r2SCAN0 predicts that TlSr23Zr4O32 (space group Cmmm) (remark: the magnetic order is undecided) has a total spin moment of 1.00 μB per formula unit.
DFT-r2SCAN predicts that ScCrRh₄In₂ (space group P4/mmm) has a total spin moment of 0.00 μB per formula unit.
DFT-r2SCAN predicts that KPdCr2O8 (space group P-3) has a total spin moment of 0.00 μB per formula unit.
DFT-r2SCAN predicts that Li₄Ba₄MgB₃₀ (space group P4/m) has a total spin moment of 0.00 μB per formula unit.